Simulation summary

According to r²SCAN+D3(BJ), tetragonal Ti2HfNbRu4 (P4/mmm) has a conventional cell volume of 121.3 Å³ and a number of formula units Z of 1.

According to PET-OMAD-S (machine-learned potential), tetragonal ordered Sn0.5Si0.5S2 (I-4) has a conventional cell volume (12 atoms) of 297.8 Å³.